compound  symmetry  case  method  remark  result  experimental value
CsTiCl$_{5}$  Imm2  -  r²SCAN+rVV10  -  first-neighbor distance r(Ti–Cl) 2.23 Å; first-neighbor distance r(Cs–Cl) 3.45 Å  -
Sr$_{2}$Mg$_{3}$H$_{10}$  C2/m  -  r2SCAN  -  average electron effective mass 0.73 m_e  -
Ca$_{3}$La$_{3}$Au$_{4}$  Amm2  -  r2SCAN  metallic, and in good metals electrons carry most of the heat  B/G 4.47; compressional wave velocity 2.96 km s⁻¹; shear-wave speed c$_{s}$ 1.23 km s⁻¹; mean acoustic wave velocity 1.39 km s⁻¹; Θ$_{D}$ 135 K; minimum phonon thermal conductivity 0.32 W/m·K  -
Mn4Cu2Ga2N  P4/mmm  -  r2SCAN  -  d ln μ/d ln V of the magnetic moment μ 0.95; bulk modulus (K) 100 GPa  -
Tl$_{4}$GeSe$_{4}$  C2/c  -  r²SCAN+rVV10  -  ΔE$_{hull}$ 0.0 meV/atom; cohesive energy (E$_{coh}$) 3.15 eV atom⁻¹; density 7.61 g cm⁻³; formation energy with SOC -0.401 eV atom⁻¹  Tl4GeSe4 (monoclinic): density = 7.644 g/cm³ (X-ray density)
MgRh$_{2}$Ge  P4/mmm  -  r2SCAN  -  first-neighbor distance r(Mg–Rh) 2.63 Å; first-neighbor distance r(Rh–Ge) 2.63 Å  -
Ca$_{3}$Pd$_{4}$Si$_{4}$N$_{3}$  I4/mmm  -  r2SCAN  -  atomic volume 15.8 Å³ per atom  -
dolomite CaMg(CO$_{3}$)$_{2}$  -  -  r²SCAN+D3  -  computed lowest direct bandgap 6.26 eV  -
C$_{18}$H$_{12}$N$_{4}$  P$\bar{1}$  -  BLYP+D3(BJ)  -  computed minimum vertical band gap 1.622 eV  -
AgAlSiO$_{4}$  I$\bar{4}$  n-type conduction  HSE06 with spin–orbit coupling  -  maximum power factor per unit relaxation time (PF/τ) at 300 K 2.8 ×10¹⁰ W/(m K² s); maximum power factor per unit relaxation time (PF/τ) at 600 K 7.9 ×10¹⁰ W/(m K² s); maximum power factor per unit relaxation time (PF/τ) at 900 K 14 ×10¹⁰ W/(m K² s)  -
ScSi  Pnma  (110) facet  r2SCAN  -  surface energy γ 1.45 J/m^2  -
HfS$_{3}$/HfSSe van der Waals heterostructure  -  -  HSE06 with r²SCAN's spin-orbit shift  -  computed bandgap of HfSSe 1.41 eV; computed bandgap of HfS$_{3}$ 1.94 eV  -
K$_{3}$VO$_{4}$  I$\bar{4}$2m  -  r2SCAN  -  hole–LO-phonon Fröhlich coupling α$_{h}$ 12.8; average ħω_LO 39 meV  -
monoclinic Cu₂HgSnSeS₃  Cm  -  r2SCAN  without scattering by electrons  κ$_{lat}$ along the a axis at 300 K from the phonon Boltzmann equation in r2SCAN 1.96 W/m·K; lattice thermal conductivity along the b axis at 300 K (BTE, r2SCAN) 1.71 W/m·K; lattice thermal conductivity along the c axis at 300 K (BTE, r2SCAN) 1.61 W/m·K; isotopically pure average lattice thermal conductivity at 300 K (r2SCAN, BTE) 1.70 W/m·K; lattice contribution to the thermal conductivity at 300 K, maximized over direction (Boltzmann equation, r2SCAN functional) 1.96 W/m·K  -
Cu$_{6}$Au$_{5}$Ge  Immm  -  r2SCAN  -  atomic volume 14.4 Å³ per atom  -
Cu$_{2}$ZnGeSe$_{2}$S$_{2}$  Pmn2$_{1}$  hydrogen in an interstitial position  HSE06  -  (+1/−1) thermodynamic transition level above the valence band edge 0.92 eV; (+1/−1) thermodynamic transition level below the conduction band edge 0.53 eV  -
Ag$_{2}$OF$_{2}$  C2/m  -  r2SCAN  -  energy offset ΔE to the next same-spin valence band 0.00 eV  -
orthorhombic NdFeO$_{3}$  -  r2SCAN+U relaxed structure  LC-ωPBE  4f levels left out  computed bandgap 8.88 eV  optical gap = 2.06 eV (orthorhombic)
K$_{2}$TmYO$_{4}$  P2/m  -  r2SCAN  -  average electron effective mass 0.71 m_e  -
K$_{2}$PbPuBr$_{8}$  P2/m  -  r²SCAN+rVV10  -  abs(m$_{spin}$) on Pu (SOC) 3.83 μ_B  -
Ni$_{2}$B  C2/m  -  r2SCAN  -  imaginary dielectric function ε$_{2}$ (interband only) at 0.5 eV 63; imaginary dielectric function ε$_{2}$ (interband only) at 0.75 eV 43; imaginary dielectric function ε$_{2}$ (interband only) at 1 eV 31; imaginary dielectric function ε$_{2}$ (interband only) at 1.25 eV 25; imaginary dielectric function ε$_{2}$ (interband only) at 1.5 eV 24; imaginary dielectric function ε$_{2}$ (interband only) at 2 eV 20  -
Fd-3m ScNi2(111) on R-3m B6O(0001)  -  -  r²SCAN+rVV10 with HSE06 band edges  this method failed a lab check: a barrier's change between two metals on one substrate  Schottky barrier height for electrons 0.553 eV; Schottky barrier height for holes 2.25 eV  -
Al2GeO4  Ama2  electrons  HSE06 with spin–orbit coupling  -  (S²σ/τ)_max at T = 300 K subject to abs(S) ≥ 100 μV/K 12 ×10¹⁰ W/(m K² s)  -
Ni$_{2}$AuCuIn$_{8}$  P422  +0.75% shear deformation between [001] and [110]  LDA  -  electronic DOS in a window of about ±0.4 eV centered on the Fermi energy 0.428 states/eV per atom  -
BaCuIn$_{4}$  Pmma  -  r2SCAN  -  barium 5d density of states at the Fermi energy per eV per barium atom 0.38; copper 3d density of states at the Fermi energy per eV per copper atom 0.079; indium 5s density of states at the Fermi energy per eV per indium atom 0.086; indium 5p density of states at the Fermi energy per eV per indium atom 0.26  -
Cmce LaOS(110) on P-3m1 SrZn2P2(0001)  -  -  r²SCAN+rVV10 with HSE06 band edges  -  E$_{v}$(LaOS) - E$_{v}$(SrZn$_{2}$P$_{2}$) -0.203 eV; E$_{c}$(LaOS) - E$_{c}$(SrZn$_{2}$P$_{2}$) 0.865 eV  -
monoclinic K₃La₂PrS₆  C2/m  -  r²SCAN+rVV10  -  energy offset between the first and second valence bands 0.00 eV  -
cubic CuI (100) deposited on tetragonal InGaAs$_{2}$ (001) [zincblende (100)], lattice match 4  -  -  r²SCAN+rVV10  not checked against measurements  E$_{v}$(CuI) - E$_{v}$(InGaAs$_{2}$) 0.64 eV; E$_{c}$(CuI) - E$_{c}$(InGaAs$_{2}$) 1.94 eV  -
Ba$_{4}$HfS$_{6}$  R$\bar{3}$c  -  r²SCAN+rVV10 shifted to the HSE06 gap  -  absorption threshold for vertical transitions at α = 1 μm⁻¹ 3.10 eV; computed offset of the absorption onset above the band gap 0.09 eV; absorption threshold for vertical transitions at α = 10 μm⁻¹ 3.29 eV; α$_{direct}$ at λ = 589 nm 0.00 per μm; maximum theoretical PV efficiency for a 0.5-micrometer-thick absorber (direct absorption only) 3.3 %  -
NaLaPo$_{2}$  R$\bar{3}$m  -  r²SCAN+rVV10 shifted to the HSE06 gap  -  ordinary refractive index at 589 nm 3.33; index of refraction along c at a wavelength of 589 nm 3.04  -
Hg5Cu3  P4/mmm  -  optB88-vdW  -  computed bandgap 0.00 eV  -
MgBeCd$_{4}$S$_{6}$  Cm  constrained to the MgBeHg$_{4}$S$_{6}$ lattice  HSE06  -  average electron effective mass 0.22 m_e  -